r2SCAN meta-GGA predicts that KLi2VO4 in I-42m, No. 121 has an effective mass of holes in the a–b plane of 3.9 m_0 and a hole effective mass along c of 6.4 m_0.
HSE06 hybrid DFT gives BeCdSi2P4 in I-4, No. 82 a calculated band gap of 2.05 eV.
Stillinger-Weber (force field) gives ordered Cd0.8Zn0.2S in Imm2, No. 44 an atomic volume of 23.7 Å³/atom.
G0W0+BSE gives Ta2O5 in P-1, No. 2 (in the V2O5 lattice) a binding energy Eb of the lowest-energy direct exciton of 0.792 eV, an excitation energy of the lowest-lying bright excitonic state of 4.801 eV and a refractive index n at 589 nm with electron-hole interaction of 2.007. In the lab, unstrained Ta2O5 (phase not stated) shows a refractive index of 2.28 (at 400 nm).